First-principles data

crystal	symmetry	case	theory	remark	result
NaSnBrF2	P2_1/m, monoclinic	-	r2SCAN	-	field gradient Vzz (Na) -0.48 ×10²¹ V/m²; field gradient's asymmetry (Na) 0.11; quadrupole coupling size (Na) 1.20 MHz; highest NQR line (Na) 0.604 MHz; field gradient Vzz (Sn) -17.3 ×10²¹ V/m²; field gradient's asymmetry (Sn) 0.18
Sc2Ge3	Immm, orthorhombic	-	optB86b-vdW	-	calculated band gap 0.00 eV
Si2ON2	Cmc21	-	r2SCAN	-	bulk modulus 136 GPa
TaV2Nb2Si10	I4/mmm, tetragonal	pressure: 7.5 GPa	PBEsol	-	volume 13.2 Å³ per atom
L12 Pt3Pb	Pm-3m, cubic	-	r²SCAN with spin–orbit coupling	The undoped crystal's own electrons and holes change the coefficient by 10 μV/K or more up to 10²¹ per cm³ at 300 K, up to 10²¹ at 600 K and up to 10²¹ at 900 K, and the second set's often at heavier doping and lower temperature too. Those values hang on the overlap, and on giving electrons and holes the same relaxation time. HSE06 gives these bands no gap	undoped conductivity over relaxation time (300 K) 56 ×10¹⁸ per Ω m s; undoped conductivity over relaxation time (600 K) 61 ×10¹⁸ per Ω m s; undoped conductivity over relaxation time (900 K) 70 ×10¹⁸ per Ω m s
Mg8Ir2Au	C2/m	-	r2SCAN	-	states at Fermi level with spin-orbit coupling 0.34 per eV per atom
Mo2Si4O7(PO4)4	P-1, triclinic	-	r²SCAN+U	-	bulk over shear modulus 1.06; longitudinal sound speed 4.97 km/s; transverse sound speed 3.21 km/s; mean sound speed 3.52 km/s; Debye temperature 437 K; minimum lattice thermal conductivity 1.1 W/(m K)
MgMn2Pd3	P2/m, monoclinic	-	r2SCAN	-	density 8.34 g/cm³; energy above competing phases 17 meV/atom; cohesive energy 4.00 eV/atom; states at Fermi level 0.19 per eV per atom
Sr2GaSbO6	P2_1/c, monoclinic	-	r2SCAN	-	distance to the next valence band 0.00 eV
S	P3_221, trigonal	[0001] axis strained by +1.5%, remaining dimensions unchanged	HSE06+D3	-	calculated smallest direct gap 3.482 eV; energy relative to the unstrained cell 2.347 meV/atom; uniaxial stress, positive in tension 1.994 GPa
Rb2ScInBr6	R-3, rhombohedral	-	mTASK	-	mean electron effective mass 1.55 electron masses
inyoite (CaB3O3(OH)5·4H2O)	-	-	MS2	-	bulk modulus 28 GPa